crystal  symmetry  functional  total magnetic moment per atom [μB/atom]
rhombohedral Li4Zn3S5  #160  DFT-r2SCAN  0.00
orthorhombic MgBe3O4  #36  DFT-HSE06  0.00